Calculated properties

Cs2TaVCl12 [#10]; TPSS (remark: doubtful: it includes the strain energy of another functional's geometry); mixing energy relative to CsVCl6 and CsTaCl6 in the C2/m structure: 0.660 meV atom⁻¹